Calculated properties

## InAl3P4 (Cm)
PBE0+SOC results
unit cell volume: 346.3 Å³
number of formula units Z: 2